Calculated properties

formula, symmetry, functional, result
Mg₄IrAu₃, P4/mmm, r2SCAN meta-GGA, E_above_hull 6 meV per atom; cohesion energy 3.58 eV atom⁻¹; D(EF) 0.25 per eV per atom; bare electronic specific heat coefficient γ 4.64 mJ/(mol K²); ρ 10.93 g cm⁻³; formation enthalpy with spin-orbit coupling -0.552 eV atom⁻¹
Zr₇As₂P₂, Imm2, r2SCAN meta-GGA, E_above_hull 19 meV per atom; cohesion energy 5.95 eV atom⁻¹; D(EF) 0.47 per eV per atom; bare electronic specific heat coefficient γ 12.2 mJ/(mol K²); ρ 6.58 g cm⁻³